trigonal CrMnNaF6 (space group P321); r2SCAN+U; vibrational entropy (50 K) 15.3 J/(mol K); vibrational entropy (100 K) 56.7 J/(mol K); vibrational entropy (200 K) 143.1 J/(mol K); vibrational entropy (298 K) 213.3 J/(mol K); vibrational entropy (600 K) 355.5 J/(mol K); vibrational entropy (1000 K) 467.1 J/(mol K)
orthorhombic BiAsSe (space group Pnma); r2SCAN+rVV10; vibrational entropy (50 K) 24.0 J/(mol K); vibrational entropy (100 K) 57.0 J/(mol K); vibrational entropy (200 K) 102.0 J/(mol K); vibrational entropy (298 K) 130.2 J/(mol K); vibrational entropy (600 K) 181.8 J/(mol K); vibrational entropy (1000 K) 219.9 J/(mol K)